Q: What does DFT (r2SCAN) give for ScZn$_{11}$Ge (C2/m)?
A: The real part ε$_{1}$ of the complex permittivity for 633 nm light is -9.9 and the imaginary part of the dielectric constant at a wavelength of 633 nm is 41.

Q: What does DFT (r2SCAN) give for CuSn$_{2}$SeS$_{3}$ (R-3m)?
A: The real part ε$_{1}$ of the complex permittivity for 633 nm light is 8.4 and the imaginary part of the dielectric constant at a wavelength of 633 nm is 5.2.

Task: estimate the DFT (r2SCAN) result for Pd$_{4}$GeSe$_{8}$ (R-3m).
Answer: real part ε$_{1}$ of the complex permittivity for 633 nm light -3.8 and imaginary part of the dielectric constant at a wavelength of 633 nm 23

Task: estimate the DFT (r2SCAN) result for Ti$_{2}$CoNi (P4/mmm).
Answer: real part ε$_{1}$ of the complex permittivity for 633 nm light 7.2 and imaginary part of the dielectric constant at a wavelength of 633 nm 12

Q: What does DFT (r2SCAN) give for Ca$_{2}$Mg$_{2}$Pd$_{15}$ (R-3m)?
A: The real part ε$_{1}$ of the complex permittivity for 633 nm light is -7.9 and the imaginary part of the dielectric constant at a wavelength of 633 nm is 16.

Task: estimate the DFT (r2SCAN) result for UCoAl (P-62m).
Answer: real part ε$_{1}$ of the complex permittivity for 633 nm light 1.5 and imaginary part of the dielectric constant at a wavelength of 633 nm 29

Q: What does DFT (r2SCAN) give for SrPt$_{3}$Al$_{9}$ (R32)?
A: The real part ε$_{1}$ of the complex permittivity for 633 nm light is 8.1 and the imaginary part of the dielectric constant at a wavelength of 633 nm is 15.

Q: What does DFT (r2SCAN) give for Sc2Ni4Zn3 (Cmce)?
A: The real part ε$_{1}$ of the complex permittivity for 633 nm light is -7.5 and the imaginary part of the dielectric constant at a wavelength of 633 nm is 20.

Q: What does DFT (r2SCAN) give for Pr$_{3}$Tl$_{5}$ (Cmcm)?
A: The real part ε$_{1}$ of the complex permittivity for 633 nm light is -0.40 and the imaginary part of the dielectric constant at a wavelength of 633 nm is 21.

Q: What does DFT (r2SCAN) give for NiRuZnAl (Pmmm)?
A: The real part ε$_{1}$ of the complex permittivity for 633 nm light is -0.82 and the imaginary part of the dielectric constant at a wavelength of 633 nm is 20.

Q: What does DFT (r2SCAN) give for Sc$_{4}$NiGa$_{12}$ (Im-3m)?
A: The real part ε$_{1}$ of the complex permittivity for 633 nm light is -4.1 and the imaginary part of the dielectric constant at a wavelength of 633 nm is 28.

Q: What does DFT (r2SCAN) give for Sc$_{3}$Pd$_{2}$Ag$_{3}$ (P-62m)?
A: The real part ε$_{1}$ of the complex permittivity for 633 nm light is -5.5 and the imaginary part of the dielectric constant at a wavelength of 633 nm is 14.

Q: What does DFT (r2SCAN) give for BaPd$_{5}$Ag$_{7}$ (Imm2)?
A: The real part ε$_{1}$ of the complex permittivity for 633 nm light is -4.8 and the imaginary part of the dielectric constant at a wavelength of 633 nm is 13.

Q: What does DFT (r2SCAN) give for Mg$_{6}$Ag$_{2}$In (Immm)?
A: The real part ε$_{1}$ of the complex permittivity for 633 nm light is -28 and the imaginary part of the dielectric constant at a wavelength of 633 nm is 17.

Task: estimate the DFT (r2SCAN) result for Sc$_{2}$AgSi$_{2}$ (P4/mbm).
Answer: real part ε$_{1}$ of the complex permittivity for 633 nm light 4.0 and imaginary part of the dielectric constant at a wavelength of 633 nm 17

Q: What does DFT (r2SCAN) give for CoPdCu (P4/nmm)?
A: The real part ε$_{1}$ of the complex permittivity for 633 nm light is -14 and the imaginary part of the dielectric constant at a wavelength of 633 nm is 17.